Computed values

* tetragonal CSn4 (space group No. 141): vdW-DF3-opt2 (remark: doubtful: it includes the strain energy of another functional's geometry) E_form 0.62 eV atom⁻¹
* orthorhombic As2O5: r²SCAN E_form -1.21 eV atom⁻¹ [measured: formation enthalpy = -221.1 kcal/mol, or -1.37 eV/atom (298 K)]
* orthorhombic Fe2Al (space group No. 63): r²SCAN E_form -0.18 eV atom⁻¹
* orthorhombic HfNb2Mo (space group No. 71): r2SCAN+rVV10 E_form -0.06 eV atom⁻¹